Calculated properties

crystal & symmetry & theory & result \\
\hline
Ti4Ta5C8Cl2 & P3m1, #156 & r²SCAN+rVV10 & volume of the conventional unit cell (19 atoms) 229.9 Å³ \\
VW3Se4Te4 & P3m1, #156 & rVV10 & unit-cell volume (12 atoms) 286.3 Å³; volume per atom 23.86 Å³ \\
ErBiO3 & R3c, #161 & r²SCAN & cell volume V (hexagonal axes) 463.8 Å³; number of atoms in the cell 30 \\
NdSF & P4/nmm & r²SCAN & unit cell volume (6 atoms) 108.0 Å³ \\
CdHgZnTe3 & Imm2, #44 & r²SCAN & volume of the conventional unit cell (Z = 2) 396.1 Å³ \\
TiTa3N4 & P-6m2, #187 & r²SCAN & cell volume V 84.34 Å³; number of formula units Z 1; volume per atom 10.54 Å³ \\
alpha-B & R-3m, #166 & r²SCAN & conventional cell volume (hexagonal axes, 36 atoms) 260.1 Å³ \\
NiRu & P4/mmm & PBEsol & cell volume V (Z = 1) 23.84 Å³; volume per atom 11.92 Å³ \\
theta-CuAl2 & I4/mcm & rev-vdW-DF2 & conventional cell volume (Z = 4) 177.5 Å³ \\
Ge2SO3 & P21, #4 & SevenNet-0 (machine-learned potential) & conventional cell volume (12 atoms) 217.5 Å³ \\
CuAl & P3m1 & optB86b-vdW & cell volume 55.11 Å³; number of formula units Z 2; volume per atom 13.78 Å³ \\
MgCd3 & Pm-3m, #221 & SCAN & volume of the unit cell 82.13 Å³; number of formula units Z 1 \\
Cd5Sn & R32, #155 & PBE & unit-cell volume (hexagonal axes, Z = 3) 434.9 Å³; volume per atom 24.16 Å³ \\
wurtzite CdS & P63mc, #186 & vdW-DF-cx & unit cell volume 100.6 Å³; number of atoms in the cell 4 \\
ordered PtGe0.5Si0.5 & Pmn21, #31 & PBE & cell volume V (8 atoms) 129.0 Å³ \\
α-AgGaO2 & - & r²SCAN+rVV10 & cell volume (hexagonal axes) 142.1 Å³; number of atoms in the cell 12; volume per atom 11.84 Å³ \\